Computed values

KLaGeSe₄ (P2₁) by r²SCAN and r²SCAN+rVV10 -> highest linear electro-optical (Pockels) coefficient 3.79 pm/V, largest EO figure of merit n³r 52.8 pm/V, maximum n³r/ε with ε along the applied field 4.09 pm/V
LaTiTaO₆ (C2) by r2SCAN meta-GGA -> highest linear electro-optical (Pockels) coefficient 1.82 pm/V, largest EO figure of merit n³r 19.9 pm/V, maximum n³r/ε with ε along the applied field 0.70 pm/V
AgMg₂InTe₄ (I4̄2m) by r²SCAN and r²SCAN+rVV10 -> highest linear electro-optical (Pockels) coefficient 4.63 pm/V, largest EO figure of merit n³r 80.1 pm/V, maximum n³r/ε with ε along the applied field 8.93 pm/V
ScNbNi₂Sn₂ (R3m) by r2SCAN meta-GGA -> highest linear electro-optical (Pockels) coefficient 2.30 pm/V, largest EO figure of merit n³r 205 pm/V, maximum n³r/ε with ε along the applied field 7.92 pm/V